Calculated properties

Ca2Ni7P4 in Pmn21
functional: PBEsol
critical temperature T$_{c}$ (Coulomb pseudopotential μ* = 0.10): 0.16 K
critical temperature T$_{c}$ (Coulomb pseudopotential μ* = 0.16): 0.00 K

A15 Zr$_{3}$Au in #223
functional: PBEsol with spin–orbit coupling
critical temperature T$_{c}$ (Coulomb pseudopotential μ* = 0.10): 4.5 K
critical temperature T$_{c}$ (Coulomb pseudopotential μ* = 0.16): 2.1 K

MgPdSn in F-43m
functional: r2SCAN
critical temperature T$_{c}$ (Coulomb pseudopotential μ* = 0.10): 0.19 K
critical temperature T$_{c}$ (Coulomb pseudopotential μ* = 0.16): 0.00 K

CuAgAu2 in P4/mmm
functional: PBEsol with spin–orbit coupling
critical temperature T$_{c}$ (Coulomb pseudopotential μ* = 0.10): 0.00 K
critical temperature T$_{c}$ (Coulomb pseudopotential μ* = 0.16): 0.00 K

YAlC in Cmcm
functional: r2SCAN
critical temperature T$_{c}$ (Coulomb pseudopotential μ* = 0.10): 0.00 K
critical temperature T$_{c}$ (Coulomb pseudopotential μ* = 0.16): 0.00 K

Sc$_{2}$MgRh$_{3}$ in #123
functional: r2SCAN
critical temperature T$_{c}$ (Coulomb pseudopotential μ* = 0.10): 0.00 K
critical temperature T$_{c}$ (Coulomb pseudopotential μ* = 0.16): 0.00 K

fluorite-type PtGa$_{2}$ in #225
functional: r2SCAN
critical temperature T$_{c}$ (Coulomb pseudopotential μ* = 0.10): 3.1 K
critical temperature T$_{c}$ (Coulomb pseudopotential μ* = 0.16): 1.5 K

tetragonal WSi$_{2}$
functional: PBEsol with spin–orbit coupling
critical temperature T$_{c}$ (Coulomb pseudopotential μ* = 0.10): 0.00 K
critical temperature T$_{c}$ (Coulomb pseudopotential μ* = 0.16): 0.00 K

PdTeI in P42/mmc
functional: r2SCAN
critical temperature T$_{c}$ (Coulomb pseudopotential μ* = 0.10): 1.6 K
critical temperature T$_{c}$ (Coulomb pseudopotential μ* = 0.16): 0.67 K

LaPd2In in P63/mmc
functional: r2SCAN
critical temperature T$_{c}$ (Coulomb pseudopotential μ* = 0.10): 0.35 K
critical temperature T$_{c}$ (Coulomb pseudopotential μ* = 0.16): 0.00 K

Pd$_{2}$PtAg in #65
functional: PBEsol with spin–orbit coupling
critical temperature T$_{c}$ (Coulomb pseudopotential μ* = 0.10): 0.00 K
critical temperature T$_{c}$ (Coulomb pseudopotential μ* = 0.16): 0.00 K

Sc$_{2}$PdAl$_{8}$ in #123
functional: r2SCAN
critical temperature T$_{c}$ (Coulomb pseudopotential μ* = 0.10): 0.00 K
critical temperature T$_{c}$ (Coulomb pseudopotential μ* = 0.16): 0.00 K

YTe$_{2}$ in #129
functional: PBEsol with spin–orbit coupling
critical temperature T$_{c}$ (Coulomb pseudopotential μ* = 0.10): 0.73 K
critical temperature T$_{c}$ (Coulomb pseudopotential μ* = 0.16): 0.15 K

Cu3Sn in P63/mmc
functional: r2SCAN
critical temperature T$_{c}$ (Coulomb pseudopotential μ* = 0.10): 0.00 K
critical temperature T$_{c}$ (Coulomb pseudopotential μ* = 0.16): 0.00 K